{"compound": "tetragonal Sr4SnTe5", "space_group": "I4", "system": "at 300 kelvin", "method": "r²SCAN+rVV10", "50% thermal conductivity accumulation frequency at 100 nm grain size [cm-1]": 50, "90% thermal conductivity accumulation frequency at 100 nm grain size [cm-1]": 98}
{"compound": "monoclinic CuScSe2", "space_group": "P21/c", "method": "DFT-HSE06", "calculated lowest direct bandgap [eV]": 1.57, "calculated band gap in the presence of spin-orbit coupling [eV]": 1.48}
{"compound": "Rb3In2I5", "space_group": "C2/m", "method": "r²SCAN+rVV10", "Rb 4p orbital occupancy per atom": 6.0, "rubidium 4p band centre (filled states only, valence band top at zero) [eV]": -10.66, "In 5s orbital occupancy per atom": 2.0, "indium 5s band centre (filled states only, valence band top at zero) [eV]": -2.74, "In 5p orbital occupancy per atom": 1.0, "I 5p orbital occupancy per atom": 5.5}
{"compound": "ScRuPdAl", "space_group": "Pmmm", "method": "DFT-r2SCAN", "Drude plasma energy ħΩ_p [eV]": 2.88, "r.m.s. Fermi speed [×10⁵ m/s]": 5.10, "electrical resistivity times electron MFP [×10⁻¹⁶ Ω m²]": 32.3, "ωp,min [eV]": 2.66, "maximum plasma energy ħω_p [eV]": 3.11, "figure of merit ρλ along the optimal transport axis [×10⁻¹⁶ Ω m²]": 28.5}
{"compound": "schmitterite (UTeO5)", "space_group": "Pbcm", "method": "r²SCAN+rVV10", "bulk modulus [GPa]": 45}
{"compound": "triclinic Ti4TaBi", "space_group": "P-1", "method": "DFT-r2SCAN", "Bi 6p orbital occupancy per atom": 3.8, "band center ε_6p − EF of occupied Bi states [eV]": -3.83}
{"compound": "Sc3TaRu4", "space_group": "I4/mmm", "method": "DFT-r2SCAN", "density [g/cm^3]": 9.31, "decomposition energy ΔEd (compound minus competing phases) [meV per atom]": -2, "E_coh [eV per atom]": 6.31, "density of states at the Fermi level [per eV per atom]": 0.42}
{"compound": "orthorhombic Ba2Sb2As", "space_group": "Immm", "method": "r²SCAN+rVV10", "E_form [eV per atom]": -0.96}
{"compound": "antifluorite Rb2O", "space_group": "Fm-3m", "method": "r²SCANh", "calculated lowest direct bandgap [eV]": 3.21}
{"compound": "Ca2MgFe(CO3)4", "space_group": "P-1", "method": "r²SCAN+U", "E_form [eV per atom]": -2.24}
{"compound": "ZnTiF6·6H2O", "space_group": "R-3", "method": "r²SCAN+rVV10", "rigidity modulus [GPa]": 9.2, "tensile modulus [GPa]": 20.0, "lateral contraction ratio ν": 0.09, "density [g/cm^3]": 2.23, "bulk modulus [GPa]": 8.2, "Ranganathan–Ostoja-Starzewski anisotropy index": 1.7}
{"compound": "orthorhombic LiPt4Ni2Pd2", "space_group": "Imm2", "method": "DFT-HSE06", "magnetic moment per atom [Bohr magnetons per atom]": 0.41}
{"compound": "(311)-oriented cubic Ca2BiO4 surface", "space_group": "Fd-3m", "system": "top layer O (out of 4 O), then half a layer of Ca, 3 O (out of 4 O) and Bi, from the bulk band edges", "method": "DFT-HSE06", "E_vac − E_VBM [eV]": 4.85}
{"compound": "rhombohedral CaLu2SnO6", "space_group": "R3", "method": "DFT-PBEsol", "static εr": 13.1}
{"compound": "Mg2AgZn", "space_group": "P4/mmm", "method": "DFT-r2SCAN", "average Mg Bader charge [e]": 1.55, "average Ag Bader charge [e]": -1.70, "average Zn Bader charge [e]": -1.40}
{"compound": "Cd2SnS3", "space_group": "Immm", "method": "DFT-r2SCAN", "bulk modulus [GPa]": 71}
{"compound": "orthorhombic InNbO4", "space_group": "Pnc2", "system": "conduction electrons", "method": "HSE06 with spin–orbit coupling", "thermoelectric power at 300 K and a carrier density of 1e+18 cm⁻³ [uV/K]": -726, "thermoelectric power at 300 K and a carrier density of 1e+19 cm⁻³ [uV/K]": -528, "thermoelectric power at 300 K and a carrier density of 1e+20 cm⁻³ [uV/K]": -333, "thermoelectric power at 300 K and a carrier density of 1e+21 cm⁻³ [uV/K]": -155}
{"compound": "orthorhombic CdSnAsP", "space_group": "I212121", "method": "r²SCAN+rVV10", "C44 [GPa]": 39.1, "C55 [GPa]": 38.1, "C66 [GPa]": 37.9}
{"compound": "Sc5Ga3", "space_group": "C2/m", "system": "(010) surface, ending in Sc2Ga2 over 2 Sc and, on the other side, ending in 2 Sc over Sc", "method": "DFT-r2SCAN", "average surface formation energy [J/m^2]": 1.38, "azimuthally averaged mean surface stress (tensile > 0) [N/m]": 0.7}
{"compound": "natroxalate (Na2C2O4)", "system": "conduction electrons", "method": "r²SCAN with spin–orbit coupling", "maximum PF/τ at 300 K [×10¹⁰ W/(m K² s)]": 6.5, "maximum PF/τ at 600 K [×10¹⁰ W/(m K² s)]": 12, "maximum PF/τ at 900 K [×10¹⁰ W/(m K² s)]": 13}
{"compound": "cubic Ba2YNbO6", "space_group": "Pn-3", "method": "DFT-r2SCAN", "average Ba Bader charge [e]": 1.59, "average Y Bader charge [e]": 2.21, "average Nb Bader charge [e]": 2.87, "average O Bader charge [e]": -1.38}
{"compound": "monoclinic Sc(OH)2Cl", "space_group": "P21/m", "method": "r²SCAN+rVV10", "average Sc Bader charge [e]": 2.14, "average O Bader charge [e]": -1.30, "average H Bader charge [e]": 0.60, "average Cl Bader charge [e]": -0.74}
{"compound": "rhombohedral InCuS", "space_group": "R-3m", "method": "MACE-MPA-0 (machine-learned potential)", "elastic stiffness constant C11 [GPa]": 23.69, "elastic stiffness constant C12 [GPa]": 17.73, "elastic stiffness constant C13 [GPa]": 15.29, "elastic stiffness constant C33 [GPa]": 72.42, "elastic stiffness constant C44 [GPa]": 0.91}
{"compound": "tetragonal Fe2RhPt4Cu", "space_group": "P4mm", "method": "DFT-r2SCAN", "Cu 3d orbital occupancy per atom": 9.7, "band center ε_3d − EF of occupied Cu states [eV]": -2.44}
{"compound": "hexagonal WMo2Se2S4", "space_group": "P-6m2", "method": "DFT-HSE06", "calculated electronic band gap [eV]": 1.01}
{"compound": "antiperovskite Ca3PbO", "space_group": "Pm-3m", "system": "(100) surface, ending in half a plane of Ca2O over CaPb, from the bulk band edges", "method": "DFT-r2SCAN", "remark": "The ionisation energy lies outside the usual range, so it may be wrong", "surface electron affinity χ [eV]": 1.51}
{"compound": "tetragonal LiSrWF8", "space_group": "I-4", "method": "DFT-HSE06", "calculated electronic band gap [eV]": 3.48}
{"compound": "monoclinic BaPdGa", "space_group": "C2/m", "method": "DFT-r2SCAN", "Drude plasma energy ħΩ_p [eV]": 3.48, "r.m.s. Fermi speed [×10⁵ m/s]": 4.91, "electrical resistivity times electron MFP [×10⁻¹⁶ Ω m²]": 21.8, "ωp,min [eV]": 2.20, "maximum plasma energy ħω_p [eV]": 4.79, "figure of merit ρλ along the optimal transport axis [×10⁻¹⁶ Ω m²]": 13.1}
{"compound": "HgTcBr4", "space_group": "P-1", "method": "r²SCAN+rVV10", "E_hull [meV per atom]": 25, "E_coh [eV per atom]": 2.71, "density [g/cm^3]": 5.72, "ΔHf (incl. SOC) [eV per atom]": -0.486}
{"compound": "tetragonal SrCu4TiO(PO4)4", "space_group": "P4212", "method": "r²SCAN and HSE06", "longitudinal piezoelectric e constant maximised over direction [C m⁻²]": 0.00, "maximum longitudinal piezoelectric coefficient d33* [pC/N]": 0.0, "largest piezoelectric shear constant d [pC/N]": 8.6, "magnitude of the piezoelectric charge constant under hydrostatic pressure [pC/N]": 0.0, "maximum longitudinal g coefficient [mV m/N]": 0.0, "max. thickness-mode k² [%]": 0.0}
{"compound": "RbO2Cl", "space_group": "Cmcm", "system": "on the lattice of CsO2Cl", "method": "DFT-PBEsol", "calculated minimum direct energy gap [eV]": 2.784}
{"compound": "tetragonal Li3InP2", "space_group": "I-42d", "method": "DFT-r2SCAN", "rigidity modulus [GPa]": 38, "tensile modulus [GPa]": 90}